Simulation summary

Task: estimate the HSE06+SOC result for InAsS (P21/m).
Answer: ratio of electrical conductivity to relaxation time along the highest-conductivity axis at room temperature without doping 19 ×10¹⁸ per Ω m s, ratio of electrical conductivity to relaxation time along the highest-conductivity axis at 900 K without doping 36 ×10¹⁸ per Ω m s, undoped σ/τ along the second-best conducting axis at room temperature 8.9 ×10¹⁸ per Ω m s, undoped σ/τ along the second-best conducting axis at 600 K 13 ×10¹⁸ per Ω m s and undoped σ/τ along the second-best conducting axis at 900 K 19 ×10¹⁸ per Ω m s

Q: What does r²SCAN+SOC give for InSbS (C2/m, monoclinic) (remark: The undoped crystal's own electrons and holes change the coefficient by 10 μV/K or more up to 10¹⁸ per cm³ at 900 K, and the second set's often at heavier doping and lower temperature too. Those values hang on the gap, and on giving electrons and holes the same relaxation time. r2SCAN usually makes a gap too narrow. HSE06 gives these bands a gap of 1.34 eV)?
A: The intrinsic conductivity per unit relaxation time (σ/τ) at T = 600 K is 0.00011 ×10¹⁸ per Ω m s and the intrinsic conductivity per unit relaxation time (σ/τ) at T = 900 K is 0.0073 ×10¹⁸ per Ω m s.

Task: estimate the HSE06+SOC result for Ca3As2P (P-62m, hexagonal).
Answer: intrinsic a-axis conductivity normalised by the relaxation time τ at room temperature 0.00046 ×10¹⁸ per Ω m s, intrinsic a-axis conductivity normalised by the relaxation time τ at 600 K 0.048 ×10¹⁸ per Ω m s, intrinsic a-axis conductivity normalised by the relaxation time τ at 900 K 0.29 ×10¹⁸ per Ω m s, σcc/τ at zero doping and T = 300 K 0.0040 ×10¹⁸ per Ω m s, σcc/τ at zero doping and T = 600 K 0.45 ×10¹⁸ per Ω m s and σcc/τ at zero doping and T = 900 K 2.9 ×10¹⁸ per Ω m s

Task: estimate the HSE06+SOC result for ScBi3Se6 (P2_1/m, monoclinic).
Answer: intrinsic conductivity per unit relaxation time (σ/τ) at room temperature 3.1e-05 ×10¹⁸ per Ω m s, intrinsic conductivity per unit relaxation time (σ/τ) at T = 600 K 0.020 ×10¹⁸ per Ω m s and intrinsic conductivity per unit relaxation time (σ/τ) at T = 900 K 0.20 ×10¹⁸ per Ω m s

Task: estimate the HSE06+SOC result for ordered In1.5Ga0.5F3 (Fmmm, orthorhombic).
Answer: intrinsic conductivity per unit relaxation time (σ/τ) at T = 900 K 0.00021 ×10¹⁸ per Ω m s

Task: estimate the HSE06+SOC result for InGa4Sb5 (R3m).
Answer: intrinsic a-axis conductivity normalised by the relaxation time τ at room temperature 0.0067 ×10¹⁸ per Ω m s, intrinsic a-axis conductivity normalised by the relaxation time τ at 600 K 0.18 ×10¹⁸ per Ω m s, intrinsic a-axis conductivity normalised by the relaxation time τ at 900 K 0.75 ×10¹⁸ per Ω m s, σcc/τ at zero doping and T = 300 K 0.0049 ×10¹⁸ per Ω m s, σcc/τ at zero doping and T = 600 K 0.12 ×10¹⁸ per Ω m s and σcc/τ at zero doping and T = 900 K 0.37 ×10¹⁸ per Ω m s

Q: What does r²SCAN+SOC give for PbFCl-type NdSF?
A: The intrinsic conductivity per unit relaxation time (σ/τ) at T = 900 K is 0.00035 ×10¹⁸ per Ω m s.

Q: What does HSE06 give for HoB2C2 (P4/mbm, tetragonal)?
A: The intrinsic conductivity per unit relaxation time (σ/τ) at room temperature is 630 ×10¹⁸ per Ω m s, the intrinsic conductivity per unit relaxation time (σ/τ) at T = 600 K is 630 ×10¹⁸ per Ω m s and the intrinsic conductivity per unit relaxation time (σ/τ) at T = 900 K is 620 ×10¹⁸ per Ω m s.

Q: What does HSE06+SOC give for Zn2Cu2Mg3P4 (P-3m1, trigonal)?
A: The intrinsic conductivity per unit relaxation time (σ/τ) at room temperature is 0.29 ×10¹⁸ per Ω m s, the intrinsic conductivity per unit relaxation time (σ/τ) at T = 600 K is 2.5 ×10¹⁸ per Ω m s and the intrinsic conductivity per unit relaxation time (σ/τ) at T = 900 K is 6.1 ×10¹⁸ per Ω m s.

Q: What does r²SCAN+SOC give for HgAg2GeTe2Se2 (C2, monoclinic) (remark: The undoped crystal's own electrons and holes change the coefficient by 10 μV/K or more up to 10¹⁸ per cm³ at 300 K, up to 10¹⁹ at 600 K and up to 10²⁰ at 900 K, and the second set's often at heavier doping and lower temperature too. Those values, of which some even have their sign reversed, hang on the gap, and on giving electrons and holes the same relaxation time. r2SCAN usually makes a gap too narrow. HSE06 gives these bands a gap of 0.46 eV)?
A: The undoped electrical conductivity normalised by relaxation time τ (third principal axis, 300 K) is 0.033 ×10¹⁸ per Ω m s, the undoped electrical conductivity normalised by relaxation time τ (third principal axis, 600 K) is 0.43 ×10¹⁸ per Ω m s and the undoped electrical conductivity normalised by relaxation time τ (third principal axis, 900 K) is 1.6 ×10¹⁸ per Ω m s.

Task: estimate the r²SCAN+SOC result for TaCu2TlS4 (Ama2, orthorhombic).
Answer: intrinsic a-axis conductivity normalised by the relaxation time τ at 900 K 0.00032 ×10¹⁸ per Ω m s, b-axis electrical conductivity per relaxation time σ/τ of the undoped material at 900 K 0.00016 ×10¹⁸ per Ω m s and σcc/τ at zero doping and T = 900 K 0.00018 ×10¹⁸ per Ω m s

Q: What does HSE06+SOC give for ordered ZrSb0.5P0.5 (P6_3/mmc, hexagonal)?
A: The intrinsic conductivity per unit relaxation time (σ/τ) at room temperature is 120 ×10¹⁸ per Ω m s, the intrinsic conductivity per unit relaxation time (σ/τ) at T = 600 K is 120 ×10¹⁸ per Ω m s and the intrinsic conductivity per unit relaxation time (σ/τ) at T = 900 K is 130 ×10¹⁸ per Ω m s.

Task: estimate the r²SCAN+SOC result for Ag3InAl2Se6 (I-4) (remark: The undoped crystal's own electrons and holes change the coefficient by 10 μV/K or more up to 10¹⁸ per cm³ at 900 K, and the second set's often at heavier doping and lower temperature too. Those values hang on the gap, and on giving electrons and holes the same relaxation time. r2SCAN usually makes a gap too narrow. HSE06 gives these bands a gap of 1.75 eV).
Answer: intrinsic conductivity per unit relaxation time (σ/τ) at T = 900 K 0.0036 ×10¹⁸ per Ω m s

Q: What does r²SCAN+SOC give for SnCdAg2S4 (Pm, monoclinic) (remark: The undoped crystal's own electrons and holes change the coefficient by 10 μV/K or more up to 10²⁰ per cm³ at 300 K, up to 10²⁰ at 600 K and up to 10²⁰ at 900 K, and the second set's often at heavier doping and lower temperature too. Those values, of which some even have their sign reversed, hang on the gap, and on giving electrons and holes the same relaxation time. r2SCAN can close a real gap. HSE06 gives these bands a gap of 0.41 eV)?
A: The ratio of electrical conductivity to relaxation time along the highest-conductivity axis at room temperature without doping is 2.1 ×10¹⁸ per Ω m s, the ratio of electrical conductivity to relaxation time along the highest-conductivity axis at 600 K without doping is 4.4 ×10¹⁸ per Ω m s, the ratio of electrical conductivity to relaxation time along the highest-conductivity axis at 900 K without doping is 7.9 ×10¹⁸ per Ω m s, the undoped σ/τ along the second-best conducting axis at room temperature is 0.91 ×10¹⁸ per Ω m s, the undoped σ/τ along the second-best conducting axis at 600 K is 2.2 ×10¹⁸ per Ω m s and the undoped σ/τ along the second-best conducting axis at 900 K is 3.6 ×10¹⁸ per Ω m s.

Q: What does r²SCAN+SOC give for BiBaNa (P-62m, hexagonal) (remark: The undoped crystal's own electrons and holes change the coefficient by 10 μV/K or more up to 10¹⁸ per cm³ at 600 K and up to 10¹⁹ at 900 K, and the second set's often at heavier doping and lower temperature too. Those values, of which some even have their sign reversed, hang on the gap, and on giving electrons and holes the same relaxation time. r2SCAN usually makes a gap too narrow. HSE06 gives these bands a gap of 0.47 eV)?
A: The intrinsic conductivity per unit relaxation time (σ/τ) at room temperature is 1.6e-05 ×10¹⁸ per Ω m s, the intrinsic conductivity per unit relaxation time (σ/τ) at T = 600 K is 0.0098 ×10¹⁸ per Ω m s and the intrinsic conductivity per unit relaxation time (σ/τ) at T = 900 K is 0.12 ×10¹⁸ per Ω m s.

Task: estimate the HSE06+SOC result for TeSeO (P2_1/m, monoclinic).
Answer: intrinsic conductivity per unit relaxation time (σ/τ) at T = 900 K 0.00011 ×10¹⁸ per Ω m s

Q: What does r²SCAN+SOC give for MgSrSi (Pnma, orthorhombic) (remark: The undoped crystal's own electrons and holes change the coefficient by 10 μV/K or more up to 10¹⁸ per cm³ at 300 K, up to 10¹⁹ at 600 K and up to 10²⁰ at 900 K, and the second set's often at heavier doping and lower temperature too. Those values, of which some even have their sign reversed, hang on the gap, and on giving electrons and holes the same relaxation time. r2SCAN usually makes a gap too narrow. HSE06 gives these bands a gap of 0.35 eV)?
A: The intrinsic a-axis conductivity normalised by the relaxation time τ at room temperature is 0.014 ×10¹⁸ per Ω m s, the intrinsic a-axis conductivity normalised by the relaxation time τ at 600 K is 0.34 ×10¹⁸ per Ω m s, the intrinsic a-axis conductivity normalised by the relaxation time τ at 900 K is 1.4 ×10¹⁸ per Ω m s, the b-axis electrical conductivity per relaxation time σ/τ of the undoped material at room temperature is 0.034 ×10¹⁸ per Ω m s, the b-axis electrical conductivity per relaxation time σ/τ of the undoped material at 600 K is 0.96 ×10¹⁸ per Ω m s and the b-axis electrical conductivity per relaxation time σ/τ of the undoped material at 900 K is 3.7 ×10¹⁸ per Ω m s.

Task: estimate the r²SCAN+SOC result for BeCd3Te4 (P-43m, cubic).
Answer: intrinsic conductivity per unit relaxation time (σ/τ) at T = 900 K 0.00049 ×10¹⁸ per Ω m s

Task: estimate the r²SCAN+SOC result for GaZnAgTe3 (Cm, monoclinic) (remark: The undoped crystal's own electrons and holes change the coefficient by 10 μV/K or more up to 10¹⁸ per cm³ at 600 K and up to 10¹⁹ at 900 K, and the second set's often at heavier doping and lower temperature too. Those values, of which some even have their sign reversed, hang on the gap, and on giving electrons and holes the same relaxation time. r2SCAN usually makes a gap too narrow. HSE06 gives these bands a gap of 0.83 eV).
Answer: intrinsic conductivity per unit relaxation time (σ/τ) at room temperature 0.00023 ×10¹⁸ per Ω m s, intrinsic conductivity per unit relaxation time (σ/τ) at T = 600 K 0.050 ×10¹⁸ per Ω m s and intrinsic conductivity per unit relaxation time (σ/τ) at T = 900 K 0.42 ×10¹⁸ per Ω m s

Q: What does HSE06+SOC give for Cu2ZrTeSeS (C2/m)?
A: The ratio of electrical conductivity to relaxation time along the highest-conductivity axis at 600 K without doping is 0.015 ×10¹⁸ per Ω m s, the ratio of electrical conductivity to relaxation time along the highest-conductivity axis at 900 K without doping is 0.24 ×10¹⁸ per Ω m s, the undoped σ/τ along the second-best conducting axis at 600 K is 0.0040 ×10¹⁸ per Ω m s, the undoped σ/τ along the second-best conducting axis at 900 K is 0.066 ×10¹⁸ per Ω m s, the undoped electrical conductivity normalised by relaxation time τ (third principal axis, 600 K) is 0.0017 ×10¹⁸ per Ω m s and the undoped electrical conductivity normalised by relaxation time τ (third principal axis, 900 K) is 0.026 ×10¹⁸ per Ω m s.

Task: estimate the r²SCAN+SOC result for Y4N2SeS2 (C2/m, monoclinic).
Answer: intrinsic conductivity per unit relaxation time (σ/τ) at T = 900 K 0.00019 ×10¹⁸ per Ω m s

Q: What does r²SCAN+SOC give for In4S3 (Pnnm, orthorhombic) (remark: The undoped crystal's own electrons and holes change the coefficient by 10 μV/K or more up to 10¹⁸ per cm³ at 900 K, and the second set's often at heavier doping and lower temperature too. Those values hang on the gap, and on giving electrons and holes the same relaxation time. r2SCAN usually makes a gap too narrow. HSE06 gives these bands a gap of 1.03 eV)?
A: The intrinsic a-axis conductivity normalised by the relaxation time τ at 600 K is 0.0019 ×10¹⁸ per Ω m s, the intrinsic a-axis conductivity normalised by the relaxation time τ at 900 K is 0.044 ×10¹⁸ per Ω m s, the b-axis electrical conductivity per relaxation time σ/τ of the undoped material at 600 K is 0.0025 ×10¹⁸ per Ω m s, the b-axis electrical conductivity per relaxation time σ/τ of the undoped material at 900 K is 0.056 ×10¹⁸ per Ω m s, the σcc/τ at zero doping and T = 600 K is 0.0014 ×10¹⁸ per Ω m s and the σcc/τ at zero doping and T = 900 K is 0.034 ×10¹⁸ per Ω m s.

Task: estimate the HSE06+SOC result for ordered CuIn0.5Ga0.5Te2 (I-4, tetragonal).
Answer: intrinsic conductivity per unit relaxation time (σ/τ) at T = 600 K 0.00016 ×10¹⁸ per Ω m s and intrinsic conductivity per unit relaxation time (σ/τ) at T = 900 K 0.0081 ×10¹⁸ per Ω m s

Task: estimate the r²SCAN+SOC result for ordered CdTe0.5S0.5 (P-4m2, tetragonal) (remark: The undoped crystal's own electrons and holes change the coefficient by 10 μV/K or more up to 10¹⁸ per cm³ at 900 K, and the second set's often at heavier doping and lower temperature too. Those values hang on the gap, and on giving electrons and holes the same relaxation time. r2SCAN usually makes a gap too narrow. HSE06 gives these bands a gap of 1.15 eV).
Answer: intrinsic conductivity per unit relaxation time (σ/τ) at T = 600 K 0.0015 ×10¹⁸ per Ω m s and intrinsic conductivity per unit relaxation time (σ/τ) at T = 900 K 0.037 ×10¹⁸ per Ω m s

Q: What does HSE06+SOC give for Hf5Ba6S16 (I4/mmm, tetragonal)?
A: The intrinsic conductivity per unit relaxation time (σ/τ) at T = 900 K is 0.0032 ×10¹⁸ per Ω m s.

Q: What does HSE06 give for half-Heusler ErNiSb (F-43m)?
A: The intrinsic conductivity per unit relaxation time (σ/τ) at room temperature is 0.0017 ×10¹⁸ per Ω m s, the intrinsic conductivity per unit relaxation time (σ/τ) at T = 600 K is 0.26 ×10¹⁸ per Ω m s and the intrinsic conductivity per unit relaxation time (σ/τ) at T = 900 K is 1.7 ×10¹⁸ per Ω m s.

Q: What does HSE06+SOC give for Si2BAs (I-42d, tetragonal)?
A: The intrinsic conductivity per unit relaxation time (σ/τ) at room temperature is 2e-05 ×10¹⁸ per Ω m s, the intrinsic conductivity per unit relaxation time (σ/τ) at T = 600 K is 0.021 ×10¹⁸ per Ω m s and the intrinsic conductivity per unit relaxation time (σ/τ) at T = 900 K is 0.29 ×10¹⁸ per Ω m s.

Task: estimate the HSE06+SOC result for chalcopyrite SnMgSb2.
Answer: intrinsic conductivity per unit relaxation time (σ/τ) at T = 600 K 0.00060 ×10¹⁸ per Ω m s and intrinsic conductivity per unit relaxation time (σ/τ) at T = 900 K 0.022 ×10¹⁸ per Ω m s

Q: What does r²SCAN+SOC give for Bi2Se3 (P21/m) (remark: The undoped crystal's own electrons and holes change the coefficient by 10 μV/K or more up to 10¹⁹ per cm³ at 600 K and up to 10²⁰ at 900 K, and the second set's often at heavier doping and lower temperature too. Those values, of which some even have their sign reversed, hang on the gap, and on giving electrons and holes the same relaxation time. r2SCAN usually makes a gap too narrow. HSE06 gives these bands a gap of 0.62 eV)?
A: The intrinsic conductivity per unit relaxation time (σ/τ) at room temperature is 0.00030 ×10¹⁸ per Ω m s, the intrinsic conductivity per unit relaxation time (σ/τ) at T = 600 K is 0.075 ×10¹⁸ per Ω m s and the intrinsic conductivity per unit relaxation time (σ/τ) at T = 900 K is 0.60 ×10¹⁸ per Ω m s.

Task: estimate the r²SCAN+SOC result for NbCu3Se3S (R3m, rhombohedral).
Answer: intrinsic conductivity per unit relaxation time (σ/τ) at T = 900 K 0.00079 ×10¹⁸ per Ω m s

Q: What does r²SCAN+SOC give for InAg2BSe4 (I-4, tetragonal) (remark: The undoped crystal's own electrons and holes change the coefficient by 10 μV/K or more up to 10¹⁸ per cm³ at 900 K, and the second set's often at heavier doping and lower temperature too. Those values hang on the gap, and on giving electrons and holes the same relaxation time. r2SCAN usually makes a gap too narrow. HSE06 gives these bands a gap of 1.51 eV)?
A: The intrinsic conductivity per unit relaxation time (σ/τ) at T = 600 K is 0.00086 ×10¹⁸ per Ω m s and the intrinsic conductivity per unit relaxation time (σ/τ) at T = 900 K is 0.033 ×10¹⁸ per Ω m s.

Q: What does r²SCAN+SOC give for Pd2Ni2TiHf2As4 (Pm, monoclinic) (remark: The undoped crystal's own electrons and holes change the coefficient by 10 μV/K or more up to 10²⁰ per cm³ at 300 K, up to 10²¹ at 600 K and up to 10²¹ at 900 K, and the second set's often at heavier doping and lower temperature too. Those values, of which some even have their sign reversed, hang on the overlap, and on giving electrons and holes the same relaxation time. r2SCAN can close a real gap. HSE06 gives these bands no gap)?
A: The ratio of electrical conductivity to relaxation time along the highest-conductivity axis at room temperature without doping is 20 ×10¹⁸ per Ω m s, the ratio of electrical conductivity to relaxation time along the highest-conductivity axis at 600 K without doping is 25 ×10¹⁸ per Ω m s, the ratio of electrical conductivity to relaxation time along the highest-conductivity axis at 900 K without doping is 32 ×10¹⁸ per Ω m s, the undoped σ/τ along the second-best conducting axis at room temperature is 10 ×10¹⁸ per Ω m s, the undoped σ/τ along the second-best conducting axis at 600 K is 14 ×10¹⁸ per Ω m s and the undoped σ/τ along the second-best conducting axis at 900 K is 17 ×10¹⁸ per Ω m s.